First-principles data

InNaRb2F6 (P-3m1, #164) by PBE0 -> computed Eg^dir 8.03 eV, volumetric mass density 3.53 g/cm3
LiPbLaSe3 (Imm2) by HSE06 -> computed Eg^dir 2.50 eV
BiLaRa2O6 (Fm-3m, #225) by HSE06 -> computed Eg^dir 3.87 eV
CuYBaPo3 (Cmcm, #63) by HSE06 -> computed Eg^dir 1.34 eV
caesium telluride (P4_2/mnm, #136) by HSE06 -> computed Eg^dir 2.02 eV [experiment: Cs2Te (Pnma): band gap = 3.3 eV]
PrAlO3 (Pm-3m) by HSE06 (remark: 4f levels left out) -> computed Eg^dir 4.76 eV
Mn2Ag3O5 (P-1, #2) by r²SCAN+U -> computed Eg^dir 0.77 eV
XeIBr (P2_1/c, #14) by r2SCAN -> computed Eg^dir 1.69 eV
NaTaS3 (Cmcm) by HSE06 -> computed Eg^dir 0.53 eV
PtRb2H6 (Fm-3m, #225) by HSE06 -> computed Eg^dir 5.08 eV
KAlSiO4 (P31c) by HSE06 -> computed Eg^dir 6.30 eV, volumetric mass density 2.58 g/cm3, formation energy with respect to competing phases -47 meV atom⁻¹ [experiment: KAlSiO4 (kalsilite, hexagonal, P63): density = 2.617 g/cm³ (298 K)]
TiZrS6 (Pm, #6) by HSE06 -> computed Eg^dir 1.50 eV
RbSeO2F (Cmc2_1, #36) by HSE06 -> computed Eg^dir 4.23 eV
Hf2CN4 (P-3m1, #164) by PBE -> computed Eg^dir 2.70 eV
Ca3SbAs (R-3) by HSE06 -> computed Eg^dir 1.91 eV
In4Cd5Ag2Se12 (I-4, #82) by HSE06 -> computed Eg^dir 1.34 eV